First-principles data

Sr$_2$UVS$_6$ in #2; r²SCAN; unit-cell volume (Z = 1): 235.4 Å³
Zn$_6$WO$_8$ in #225; PBE+U; volume of the conventional unit cell: 649.5 Å³; number of formula units Z: 4; volume per atom: 10.83 Å³
TiBr$_2$F$_2$ in #139; r2SCAN+D4; cell volume V: 229.1 Å³; number of formula units Z: 2
In$_2$GaSb$_3$ in #156; PET-OMAD-S (machine-learned potential); volume of the conventional unit cell: 390.9 Å³; number of formula units Z: 2